First-principles data

r2SCAN+rVV10 gives Y6Ge2TeSe3 [C2/m] a Fermi-level DOS projected onto Y 4d orbitals (per eV per Y atom) of 0.46, a Fermi-level DOS projected onto Ge 4s orbitals (per eV per Ge atom) of 0.002, a Fermi-level DOS projected onto Ge 4p orbitals (per eV per Ge atom) of 0.091, a Fermi-level DOS projected onto Te 5s orbitals (per eV per Te atom) of 0.003, a Fermi-level DOS projected onto Te 5p orbitals (per eV per Te atom) of 0.073 and a Fermi-level DOS projected onto Se 4p orbitals (per eV per Se atom) of 0.050.